{"formula": "KAlS2", "sg": "I-4m2", "xc": "revTPSS", "unit cell volume [Å³]": 182.3, "number of formula units Z": 2}
{"formula": "monoclinic Na4LiReO6", "sg": "C2/m, monoclinic", "xc": "r2SCAN", "conventional cell volume (Z = 2) [Å³]": 271.2}
{"formula": "monoclinic GeSi2O6", "sg": "C2, monoclinic", "xc": "r2SCAN", "cell volume (Z = 2) [Å³]": 232.4}
{"formula": "tetragonal CsZn4P2As", "sg": "P4/mmm, tetragonal", "xc": "HSE06", "unit-cell volume [Å³]": 180.6, "number of atoms in the cell": 8}